Calculated properties

compound  symmetry  functional  result
GaRuMoLi  F-43m, #216  r2SCAN  nearest-neighbour bond length d(Li–Mo) 2.60 Å; nearest-neighbour bond length d(Mo–Ru) 2.60 Å; nearest-neighbour bond length d(Ru–Ga) 2.60 Å
LiCaBN2  I-4m2  PBEsol  GH 11.98 GPa; Hill Young's modulus EH 33.84 GPa; elastic modulus C11 76.66 GPa; elastic modulus C12 65.17 GPa; elastic modulus C13 50.17 GPa
ScFe2Sr3O9  P-3m1, #164  HSE06  calculated band-gap energy 0.00 eV
Pt2SrGe2  I4/mmm, #139  r2SCAN  color coordinate L* 78; a* value 5; CIE 1976 b* coordinate 17; CIELAB chroma 18